First-principles data

At the r2SCAN+rVV10 level, a (010) slab of orthogersdorffite (AsNiS) (5.6 Å film) shows a surface energy σ of 0.97 J m⁻². According to r2SCAN+rVV10, a (110) slab of Cu2Te3 (C2/m) has a surface energy σ of 0.41 J m⁻². According to DFT (r2SCAN), a (10-14) slab of AgInS2 (R3m) has a surface energy σ of 0.35 J m⁻². At the DFT (r2SCAN) level, a (103) slab of Al2Cu6Si (Immm) shows a surface energy σ of 0.95 J m⁻². At the DFT (r2SCAN) level, a (201) slab of Se3Th2 (Pnma) shows a surface energy σ of 0.77 J m⁻². At the DFT (r2SCAN) level, a (001) slab of AgAs2GaP2Si2 (P-4) (remark: may be polar) shows a surface energy σ of 0.81 J m⁻². According to DFT (r2SCAN), a (021) slab of In2O2Sc5 (Imma) has a surface energy σ of 1.08 J m⁻². According to DFT (r2SCAN), a (010) slab of Ni5Pd2 (Ibam) has a surface energy σ of 1.79 J m⁻². According to DFT (r2SCAN), a (103) slab of Ba4O12Ta3Ti (P4/mmm) has a surface energy σ of 1.33 J m⁻². At the DFT (r2SCAN) level, the (213) surface of Mn2FeRu (I4/mmm) shows a surface energy σ of 2.25 J m⁻². According to DFT (r2SCAN), a (100) slab of orthorhombic BiMnO3 (11.2 Å film) has a surface energy σ of 0.69 J m⁻². At the r2SCAN+U level, a (010) slab of F3FeK2O4S (Pbcn) (top layer 2 O, then S, 2 O, 2 K, F and 2 F) shows a surface energy σ of 0.41 J m⁻². At the r2SCAN+rVV10 level, a (111) slab of Cd7Sb2Te4 (C2/c) (remark: may be polar) shows a surface energy σ of 0.44 J m⁻². At the MACE-MPA-0+D3(BJ) (machine-learned potential) level, the (010) surface of Na2HOBr (P21/m) (7.4 Å film) shows a surface energy σ of 0.51 J m⁻². At the DFT (r2SCAN) level, a (011) slab of Li3N4NbSr2 (Pnnm) (top layer Li, then Li and N) shows a surface energy σ of 0.61 J m⁻². At the DFT (r2SCAN) level, a (20-21) slab of hexagonal Mg2Ni (no spin) shows a surface energy σ of 1.24 J m⁻². According to DFT (r2SCAN), the (001) surface of Ba(BF4)2 (C2/m) (ending in 2 F over B) has a surface energy σ of 0.27 J m⁻². According to r2SCAN+U, a (210) slab of CrO6PtSb (P4_2nm) (remark: may be polar) has a surface energy σ of 1.64 J m⁻². According to DFT (r2SCAN), a (210) slab of Ba2O6PaY (Fm-3m) has a surface energy σ of 1.07 J m⁻². At the DFT (r2SCAN) level, a (131) slab of BiO2SeY (Cmcm) shows a surface energy σ of 0.71 J m⁻². At the DFT (r2SCAN) level, a (20-1) slab of C3Ti4 (C2/m) shows a surface energy σ of 1.97 J m⁻². At the r2SCAN+U level, a (010) slab of Ca3Fe4O24V6 (P-1) (top layer O, then FeO2) shows a surface energy σ of 0.56 J m⁻². According to DFT (r2SCAN), a (112) slab of B4Mn2W (Immm) has a surface energy σ of 1.89 J m⁻². According to DFT (r2SCAN), a (101) slab of CoNb4P (P4/mcc) (top layer 2 Nb, then CoP) has a surface energy σ of 2.40 J m⁻². At the DFT (r2SCAN) level, a (110) slab of Mg2N3V (C2/c) (top layer Mg, then N and Mg) shows a surface energy σ of 1.63 J m⁻². According to r2SCAN+U, the (310) surface of FeSbO4 (I41md) (remark: may be polar) has a surface energy σ of 1.47 J m⁻². At the DFT (r2SCAN) level, a (110) slab of F5K2PdRb (P4/mbm) (top layer a half layer of Rb2F2, then K) shows a surface energy σ of 0.39 J m⁻². At the r2SCAN+rVV10 level, the (010) surface of KSiH3 (Pnma) shows a surface energy σ of 0.26 J m⁻². At the DFT (r2SCAN) level, a (10-11) slab of BiO12Sc6 (R-3) (11.9 Å film) shows a surface energy σ of 1.40 J m⁻². At the DFT (r2SCAN) level, a (101) slab of double perovskite CuO6Sr2Te shows a surface energy σ of 1.02 J m⁻². According to DFT (LDA), the (100) surface of RbCuCl3 (I4/mmm) (13.6 Å film) (remark: doubtful: it includes the strain energy of another functional's geometry) has a surface energy σ of 0.32 J m⁻². According to DFT (r2SCAN), a (103) slab of GeLaSc (I4/mmm) (top layer a half layer of Sc, then Ge) has a surface energy σ of 1.21 J m⁻².